Calculated properties

monoclinic TmCuTeS in P21/c, No. 14 by r²SCAN => unit cell volume (Z = 4) 338.7 Å³, volume per atom 21.17 Å³
K2SnO2 in Immm by AM05 => unit cell volume (Z = 2) 207.1 Å³
Li2VCl4 in Cmmm by GGA-PBE => unit cell volume 275.5 Å³, number of formula units Z 2
orthorhombic TmNi6Ge6 in Immm, No. 71 by r²SCAN => unit cell volume (Z = 2) 350.5 Å³, volume per atom 13.48 Å³
VFe2Ga in Fm-3m by MS2 => unit cell volume (Z = 4) 180.7 Å³
Rb2Bi2ZrSe6 in P-31m by r2SCAN+rVV10 => unit cell volume 353.2 Å³, number of atoms in the cell 11, volume per atom 32.11 Å³
rhombohedral SrTiO3 in R3c, No. 161 by GGA-PBEsol => unit cell volume (hexagonal axes) 353.7 Å³, number of formula units Z 6
rhombohedral La3Au3SbP2H3 in R3, No. 146 by vdW-DF2 => unit cell volume (hexagonal axes) 762.2 Å³, number of atoms in the cell 36
orthorhombic Al3PAs2 in Imm2, No. 44 by revPBE => unit cell volume (12 atoms) 278.3 Å³
orthorhombic CsNa2Bi in Pmmn, No. 59 by GGA-PBEsol => unit cell volume 319.3 Å³, number of formula units Z 2, volume per atom 39.91 Å³
tetragonal ScIrGa5 in P4/mmm, No. 123 by GGA-PBEsol => unit cell volume (7 atoms) 117.3 Å³, volume per atom 16.76 Å³
cubic CeB6 in Pm-3m, No. 221 by BEEF-vdW => unit cell volume 70.56 Å³, number of formula units Z 1
orthorhombic AgCuAl2 in Pmm2, No. 25 by GGA-PBEsol => unit cell volume 58.45 Å³, number of formula units Z 1
monoclinic In3AlN2As2 in Pm, No. 6 by r²SCAN => unit cell volume 177.5 Å³, number of formula units Z 1
TiCu4Be in P-6m2 by r²SCAN => unit cell volume 142.7 Å³, number of atoms in the cell 12
orthorhombic RhCu6Au in Cmmm, No. 65 by r²SCAN => unit cell volume 201.4 Å³, number of atoms in the cell 16, volume per atom 12.59 Å³
orthorhombic Ti2N2O in Cmc21, No. 36 by SevenNet-l3i5 (machine-learned potential) => unit cell volume 335.3 Å³, number of formula units Z 4
trigonal BaLuO6I in P312, No. 149 by MACE-MPA-0 (machine-learned potential) => unit cell volume (Z = 1) 154.2 Å³
orthorhombic LaSO in Cmce, No. 64 by MACE-MPA-0 (machine-learned potential) => unit cell volume 471.6 Å³, number of atoms in the cell 24
tetragonal CBrN in I4mm, No. 107 by rVV10 => unit cell volume (6 atoms) 150.1 Å³, volume per atom 25.01 Å³
monoclinic BaCo2NbN3 in Pm, No. 6 by r²SCAN => unit cell volume (7 atoms) 102.5 Å³
tetragonal Nb4CoGa in P4/mcc, No. 124 by revTPSS => unit cell volume 192.8 Å³, number of atoms in the cell 12
orthorhombic TlMgBr3 in Pnma, No. 62 by r2SCAN+rVV10 => unit cell volume (Z = 4) 562.4 Å³
cubic Nb6AuCd in Pm-3, No. 200 by r²SCAN => unit cell volume (Z = 1) 144.6 Å³, volume per atom 18.08 Å³